BeZnS2 [I-42d] | GGA-PBEsol | orientationally averaged refractive index in the long-wavelength limit: 2.405 | birefringence (ne − no): -0.034
AlO4V [No. 63] | DFT-LDA | orientationally averaged refractive index in the long-wavelength limit: 2.044